1. HfZr₅C₂P₂ [Amm2]: r²SCAN unit cell volume (20 atoms) 330.6 Å³